First-principles data

Calculations on MgIr2 (No. 194) with r²SCAN yield an electron phonon coupling lambda of 0.65, a three lowest branches share of lambda of 21 %, a superconducting temperature of 2.6 K, a superconducting temperature anisotropic of 3.2 K, a superconducting temperature by McMillan's formula of 2.8 K and a superconducting temperature by Allen and Dynes formula of 2.9 K.

Calculations on Ca2Zn (No. 140) with r²SCAN yield a mean Bader charge (Ca) of 1.16 e and a mean Bader charge (Zn) of -2.33 e.

With r²SCAN with HSE06 band edges, we obtain for a fluorine dopant on a selenium site (F(Se)) in Sr2Zn2O2SeS (No. 156) (at the chemical potential limit most favorable to the defect) (remark: further charges may be stable) a formation energy with Fermi level at valence band top (charge +1) of 0.00 eV, a formation energy with Fermi level at valence band top (charge -1) of 4.37 eV and a formation energy with Fermi level at valence band top (charge -2) of 7.77 eV.

With r²SCAN, we obtain for Ba2Pd6InP (R-3m) a resistivity times mean free path along worst axis of 381 ×10⁻¹⁶ Ω m².

Calculations on electrons in BaLaAuTeSe2 (Cmcm) with r²SCAN + spin-orbit coupling yield a Seebeck coefficient at 600 K (doping 1e+18 per cm³) of -614 μV/K, a Seebeck coefficient at 600 K (doping 1e+19 per cm³) of -417 μV/K, a Seebeck coefficient at 600 K (doping 1e+20 per cm³) of -225 μV/K and a Seebeck coefficient at 600 K (doping 1e+21 per cm³) of -63 μV/K.

Calculations on Ge2SiSe4 (No. 14) with r²SCAN+rVV10 yield an energy of formation of -0.32 eV per atom.

With r²SCAN+SOC, we obtain for Ba2HfTiRh2P4 (C222) a density of states within about 0.2 eV of the Fermi level of 0.399 states/eV per atom.

With r²SCAN, we obtain for ZrCrRuAl (No. 216) an energy above hull of 13 meV/atom, a cohesive energy of 5.31 eV/atom and a density of 7.16 g/cm³.

With r²SCAN, we obtain for the (011) surface of SrSeO4 (P21/c) a surface ionization energy of 7.59 eV.

With r²SCAN, we obtain for LaScPd2Zn2 (No. 164) a reflectance (450 nm) of 43 %, a reflectance (550 nm) of 50 %, a reflectance (633 nm) of 62 % and a reflectance (650 nm) of 63 %.

With r²SCAN, we obtain for Y2Ni5B4 (No. 12) an interband ε2 (3 eV) of 12 and an interband ε2 (5 eV) of 6.9.

With r²SCAN+rVV10 shifted to the HSE06 gap, we obtain for NaIn2NpBr6 (No. 146) a refractive index at long wavelengths of 1.90, an electronic permittivity of 3.61, a refractive index at 589 nm of 1.95, a birefringence at long wavelengths of 0.008, a birefringence at 589 nm of 0.006 and a Abbe number of 25.

Calculations on a silicon interstitial (Si(i)) in pectolite (NaCa2Si3O8(OH)) with r²SCAN with HSE06 band edges yield a transition level above valence band (0/-1) of 4.81 eV, a transition level below conduction band (0/-1) of 1.95 eV, a transition level above valence band (-1/-2) of 6.11 eV and a transition level below conduction band (-1/-2) of 0.65 eV.

With MACE-MPA-0+D3(BJ) (machine-learned potential), we obtain for CaMg3O12 (No. 5) a bulk modulus of 103 GPa.

Calculations on Ir4Co (No. 87) with SCAN+rVV10 yield a density of states within about 0.4 eV of the Fermi level of 0.836 states/eV per atom, a spin polarisation near the Fermi level of -7.70 % and a largest spin moment on one atom of 1.877 μB.

Calculations on holes in ZnBeGe2N4 (No. 82) with HSE06 + spin-orbit coupling yield a highest power factor over relaxation time (with a coefficient of at least 100 microvolt per K, 300 K) of 18 ×10¹⁰ W/(m K² s).